First-principles data

crystal	symmetry	theory	result
Na5P3O10	C2/c	r2SCAN+rVV10	cell volume V 905.8 Å³; number of formula units Z 4
Lu2O2Se	P-3m1	DFT (r2SCAN)	volume of the conventional unit cell 81.56 Å³; number of formula units Z 1; volume per atom 16.31 Å³